Calculated properties

| Crystal | Space group | Method | Remark | Result |
|---|---|---|---|---|
| Mn₂ZnAs₂ | #164 | revTPSS | in its own antiferromagnetic order | magnetic moment 0.00 μB/formula unit |
| Lu₃B₅O₁₂ | #53 | DFT-r2SCAN | - | magnetic moment 0.00 μB per formula unit |
| HoMnO3 | P63cm | r2SCAN+D4 | 4f moments left out | magnetic moment 1.33 μB/formula unit |
| Ta₁₂SnSe₃ | #99 | r2SCAN+rVV10 | - | net moment per formula unit 0.00 μB |
| Ce₂OSBr₂ | #26 | r2SCAN+rVV10 | - | total magnetic moment 0.00 μB per formula unit |
| Cd(NH₂)I | #25 | r2SCAN+rVV10 | - | magnetic moment 0.00 μB per formula unit |
| SrCrHO₂ | #123 | DFT-PBE | - | total magnetic moment per formula unit 0.00 μ_B |
| LaNiH4 | Cmcm | DFT-r2SCAN | - | magnetic moment per formula unit 0.00 μB |
| Ti₁₀CuSn₇ | #162 | DFT-r2SCAN | - | total spin moment per formula unit 0.00 μB |
| CaLa3Ru2 | P6/mmm | DFT-r2SCAN | - | total magnetic moment 0.00 μB per formula unit |
| CrU₂Se₆ | #14 | DFT-r2SCAN | - | net magnetic moment 6.08 μB/formula unit |
| LiLa2RuO6 | P21/c | DFT-r2SCAN | - | total spin moment 0.00 μB per formula unit |
| PtNi₃ | #139 | SOGGA | - | total spin moment per formula unit 2.49 μB |
| Li₅CuTe₃ | #44 | DFT-r2SCAN | - | total magnetic moment per formula unit 0.00 μB |
| YHfFe₁₀ | #47 | DFT-r2SCAN | - | total magnetic moment per formula unit 23.49 μB |
| NaRhSn₂ | #122 | DFT-r2SCAN | - | magnetic moment 0.00 μB/formula unit |
| rhombohedral ErOF | - | CAM-B3LYP | other calculations of this phase find no net moment | total magnetic moment 3.0 μB per formula unit |
| Ti₂Co₂₁B₆ | #225 | DFT-PBE | - | net moment 19.37 μB/formula unit |
| AgBiRuO₄ | #1 | r2SCAN+rVV10 | - | magnetic moment 0.00 μB per formula unit |
| UAu₂Sn | #166 | DFT-HSE06 | - | total magnetic moment per formula unit 0.00 μ_B |
| Mo₂V₂S₇Se | #6 | DFT (LDA) | - | total magnetic moment 0.00 μB/formula unit |
| ZnHf₆N₃ | #11 | DFT-r2SCAN | - | net magnetic moment 0.00 μB per formula unit |
| NiCr2ReO6 | R-3 | r2SCAN+U | - | total magnetic moment per formula unit 5.0 μ_B |
| Gd₃Pd₃Sb₂As | #156 | DFT-r2SCAN | - | magnetic moment 0.00 μB per formula unit |